formula	space group	case	theory	remark	result
Sc4ZnN2S	P-6m2	-	DFT (r2SCAN)	-	field gradient Vzz (Zn) -10.1 ×10²¹ V/m²; field gradient's asymmetry (Zn) 0.00; quadrupole coupling size (Zn) 29.9 MHz; highest NQR line (Zn) 8.97 MHz; field gradient Vzz (N) 0.09 ×10²¹ V/m²; field gradient's asymmetry (N) 0.00
LuY3B4	Cm	-	WC	doubtful: it includes the strain energy of another functional's geometry	energy of mixing from YB and LuB in the Cmcm structure 3.910 meV/atom
YBS3O12	C2/c	zirconium incorporated on the yttrium sublattice	r²SCAN with HSE06 band edges	-	unpaired electrons (charge +1) 0.00; unpaired electrons (charge 0) 1
TaSe3 (001) (P21/m)/LaBO3 (101) (Pnma) stack	-	-	r²SCAN+rVV10	this method failed a lab check: work of separation	work of separation 0.402 J/m²
sodium dimolybdate	P-1	-	r²SCAN shifted to the HSE06 gap	-	refractive index at 589 nm (at 28° from c) 1.77; refractive index at 589 nm (nearly perpendicular to the ac plane) 1.86; refractive index at 589 nm (at 18° from a) 1.88
Rh3Mg2Sb2 (10-11) surface	R3m	top layer Mg, then Rh, Sb, Rh, Mg and Rh	DFT (r2SCAN)	-	work function 3.61 eV
Sc3GdO6	Ibca	-	DFT (r2SCAN)	-	density 5.02 g/cm³; energy above competing phases 48 meV/atom; cohesive energy 7.10 eV/atom
Ca4La2As3O2	I4/mmm	(101) surface, 8.9 Å film	DFT (PBEsol)	-	density of states within about 0.2 eV of the Fermi level 0.551 states/eV per atom
AgCuSc	P4/nmm	-	DFT (r2SCAN)	-	mean Bader basin volume (Sc) 11.0 Å³; mean Bader basin volume (Cu) 17.9 Å³; mean Bader basin volume (Ag) 21.3 Å³
TiAg2In4	P4/mmm	-	DFT (r2SCAN)	-	resistivity from phonons at 300 K (in the basal plane) 20.41 μΩ cm; resistivity from phonons at 300 K (along c) 36.70 μΩ cm; electron-phonon coupling constant λ 0.422; electrons' mean free path at 300 K 8.192 nm
YZn (100) (Pm-3m)/BaCO3 (101) (Pnma) stack	-	-	r²SCAN+rVV10	this method failed a lab check: work of separation	work of separation 0.624 J/m²
ScNd2Si2	P4/mbm	-	DFT (r2SCAN)	4f levels left out	calculated band gap 0.00 eV
Cs2KBP2	I4/mmm	-	DFT (PBEsol)	-	density 2.770 g/cm³; mean distance to the nearest neighbour 2.667 Å; lattice constant a 5.380 Å; lattice constant c 15.64 Å; mean distance from the Cs site to its 4 nearest neighbours 3.433 Å
zinc hydrogen sulfate	P21/c	-	DFT (r2SCAN)	without LO-TO splitting	highest zone-center phonon frequency 3255 cm⁻¹
Bi2CuPd8	C2/m	-	DFT (r2SCAN)	-	colour CIELAB (L*) 81; colour CIELAB (a*) 1; colour CIELAB (b*) 5; colour CIELAB (C*) 6
Zr2Ag/InP (001) interface	-	-	DFT (r2SCAN)	-	interface energy -1.37 J/m²
NiRh2V	P4/mmm	-	DFT (r2SCAN)	-	formation energy -0.34 eV per atom
ordered Ta0.5Nb0.5MnNi2	P4/nmm	2 + 2 superlattice	DFT (r2SCAN)	-	volume 12.7 Å³ per atom
K2Fe(SO4)2·2H2O	P-1	-	r²SCAN+U	-	rms displacement at 298 K (K, a) 0.157 Å; rms displacement at 298 K (K, b) 0.128 Å; rms displacement at 298 K (K, c) 0.152 Å; rms displacement at 298 K (Fe, a) 0.097 Å; rms displacement at 298 K (Fe, b) 0.109 Å; rms displacement at 298 K (Fe, c) 0.108 Å
WMn5	F-43m	-	DFT (r2SCAN)	-	states at Fermi level with spin-orbit coupling 0.69 per eV per atom; cohesive energy with spin-orbit coupling 3.81 eV/atom
InNi2La4Ge4	C2/m	-	DFT (r2SCAN)	-	nearest neighbours (Ni–Ge) 2.42 Å; nearest neighbours (In–Ge) 3.02 Å; nearest neighbours (La–Ge) 3.09 Å
Mo2Sr3O7	Immm	-	r²SCAN+U	-	mean Bader charge (Sr) 1.61 e; mean Bader charge (Mo) 2.30 e; mean Bader charge (O) -1.35 e
yttrium fluorosulfide	Pnma	-3% biaxial strain in the (001) plane	PET-MAD-S 1.6 (machine-learned potential)	-	energy relative to the unstrained cell 14.25 meV/atom; mean in-plane stress, positive in tension -3.937 GPa
Tl2U3OsO12	Cm	-	DFT (r2SCAN)	-	mean Bader charge (Tl) 0.84 e; mean Bader charge (U) 2.98 e; mean Bader charge (Os) 2.49 e; mean Bader charge (O) -1.09 e
Cr2MgAgO8	C2/m	-	DFT (r2SCAN)	-	field gradient Vzz (Ag) -12.1 ×10²¹ V/m²; field gradient's asymmetry (Ag) 0.49; field gradient Vzz (Mg) -0.34 ×10²¹ V/m²; field gradient's asymmetry (Mg) 0.97; quadrupole coupling size (Mg) 1.66 MHz; highest NQR line (Mg) 0.441 MHz
InYS3	Cmc21	-	HSE06+D3	-	calculated least direct gap 2.83 eV; calculated band gap with spin-orbit coupling 2.82 eV; density 4.02 g/cm³; energy above competing phases 82 meV/atom
C22H22CuN8O4	P-1	-	r²SCAN+rVV10 shifted to the HSE06 gap	-	refractive index at long wavelengths 1.75; electronic permittivity 3.07; refractive index at 589 nm 1.80; birefringence at long wavelengths 0.522; birefringence at 589 nm 0.597; Abbe number 21
Sn4CuS8	F-43m	-	DFT (r2SCAN)	-	reflectance (450 nm) 27 %; reflectance (550 nm) 25 %; reflectance (633 nm) 23 %; reflectance (650 nm) 23 %
ordered BaCu3Ga0.5Al0.5	R-3m	-	DFT (r2SCAN)	-	interband ε2 (3 eV) 8.1; interband ε2 (5 eV) 4.7
C15H16BrNO4	P21	-	hybrid DFT (HSE06)	-	calculated least direct gap 4.93 eV; calculated band gap with spin-orbit coupling 4.86 eV
TlZnCsF4	I4mm	+1% uniaxial strain along [001]	DFT (r2SCAN)	-	mean transverse strain -0.192 %
Ba3Bi2P4O16 (110) surface	C2/c	top layer O (out of 3 O), then 2 O (out of 3 O) and Ba, from the bulk band edges	hybrid DFT (HSE06)	-	surface ionization energy 7.25 eV